DFT results

Q: What does GGA-PBEsol give for SrPtGaSn2 in Fmm2?
A: The unit cell volume (Z = 4) is 474.3 Å³.

Q: What does MACE-MPA-0 (machine-learned potential) give for SrSnHf2O6 in R3?
A: The unit cell volume (hexagonal axes, 30 atoms) is 480.0 Å³ and the volume per atom is 16.00 Å³.

Task: estimate the PET-MAD-S 1.6 (machine-learned potential) result for α-CsCl.
Answer: unit cell volume 70.91 Å³ and number of atoms in the cell 2

Task: estimate the mBEEF result for TiZnB in P-3m1.
Answer: unit cell volume 74.28 Å³ and number of formula units Z 2